DFT results

FeNi4Al [C2/m] was studied in EAM (force field), where its conventional cell volume equals 140.5 Å³ and its number of atoms in the cell equals 12. RbCdBr3 [P63mc] was studied in r²SCAN, where its conventional cell volume (10 atoms) equals 338.8 Å³ and its volume per atom equals 33.88 Å³. Within GFN1-xTB (tight binding), SiC [P3m1] is found to have a conventional cell volume of 70.97 Å³, a number of formula units Z of 3 and a volume per atom of 11.83 Å³. Within PET-OMAD-S (machine-learned potential), TaNb2WSi4 [R3m] (remark: doubtful: it relaxed to a cell whose proportions differ from the given one's by over 8%) is found to have a conventional cell volume (hexagonal axes) of 390.7 Å³ and a number of formula units Z of 3. Within MACE-MPA-0 (machine-learned potential), Fe2Pd3Ni [C2/m] is found to have a conventional cell volume of 166.2 Å³, a number of formula units Z of 2 and a volume per atom of 13.85 Å³. Cu2Mn3O8 [C2/m] was studied in r²SCAN+U, where its conventional cell volume equals 262.6 Å³, its number of atoms in the cell equals 26 and its volume per atom equals 10.10 Å³. Within MACE-MPA-0 (machine-learned potential), In5AlP3Sb3 [Amm2] is found to have a conventional cell volume of 598.7 Å³, a number of atoms in the cell of 24 and a volume per atom of 24.95 Å³. SO2 [Aea2] was studied in MACE-MPA-0+D3(BJ) (machine-learned potential), where its conventional cell volume (Z = 4) equals 233.3 Å³. Within r²SCAN+rVV10, Sr2NiTiO6 [Fm-3m] is found to have a conventional cell volume (40 atoms) of 441.6 Å³ and a volume per atom of 11.04 Å³. Ba4Mn4(P2NO6)(P2O7)3 [P1] was studied in r²SCAN+U, where its conventional cell volume equals 582.1 Å³, its number of atoms in the cell equals 44 and its volume per atom equals 13.23 Å³. Within GGA-PBEsol, ordered ScAgCuIn0.5Ga0.5 [P-4m2] is found to have a conventional cell volume (8 atoms) of 132.0 Å³. Within rev-vdW-DF2, Ba2CuZn [P63/mmc] is found to have a conventional cell volume (8 atoms) of 288.9 Å³. SnGe7 [Pmm2] was studied in HSE, where its conventional cell volume equals 194.8 Å³ and its number of atoms in the cell equals 8. Within LDA, Ba2MgTe2F2 [P-4m2] is found to have a conventional cell volume (Z = 1) of 185.9 Å³. B20 RuGe was studied in SevenNet-0 (machine-learned potential), where its conventional cell volume (Z = 4) equals 117.5 Å³. Within r²SCAN+rVV10, Rb2PtH4 [I4/mmm] is found to have a conventional cell volume of 283.4 Å³ and a number of formula units Z of 2.